Crystal & Functional & Remark & log10 doping limit (cm⁻³) \\
\hline
Ge:Ga (N_Ga = 10^20.2 cm⁻³, T_growth = 600 °C) & our DFT code (r2SCAN) & in holes, at the solubility limit & 20.75 \\
ZnTe doped to 10^16.8 cm⁻³ with lithium and grown at 1000 °C with the anion chemical potential a fraction 0.98 of the way from the anion-poor to the anion-rich limit & VASP (PBEsol with hybrid band edges) & in holes, at the solubility limit & 18.90 \\
BP doped to 10^18.5 cm⁻³ with beryllium and grown at 1100 °C with the anion chemical potential a fraction 1 of the way from the anion-poor to the anion-rich limit & our DFT code (r2SCAN) & in holes, at the solubility limit & 18.01 \\
GaAs doped to 10^19.65 cm⁻³ with beryllium and grown at 850 °C with the anion chemical potential a fraction 0.5 of the way from the anion-poor to the anion-rich limit & HSE (33% exact exchange) defect energies in mass action & in holes, at the solubility limit & 20.03 \\
GaAs with 40% GaP, doped with 10^17.9 cm⁻³ Zn, grown at 1000 °C with anion share 0.7 & VASP (PBEsol with hybrid band edges) & in holes, at the solubility limit & 19.71 \\
ZnSe doped to 10^17 cm⁻³ with lithium and grown at 1000 °C with the anion chemical potential a fraction 1 of the way from the anion-poor to the anion-rich limit & our DFT code (r2SCAN) & in holes, at the solubility limit & 20.19 \\
WSe2, doped with 10^20 cm⁻³ Nb, grown at 1100 °C with anion share 0.75 & our DFT code (r2SCAN) & in holes, at the solubility limit & 21.08 \\
SnSe doped to 10^17.5 cm⁻³ with sodium and grown at 520 °C with the anion chemical potential a fraction 1 of the way from the anion-poor to the anion-rich limit & our DFT code (r2SCAN) & in holes, at the solubility limit & 20.42 \\